With DFT-r2SCAN, we obtain for PuTlHF6 in P1, No. 1 a Pu-projected spin moment magnitude from a calculation with spin-orbit coupling of 3.29 Bohr magnetons and a total spin magnetic moment with spin-orbit coupling of 3.84 μB per formula unit.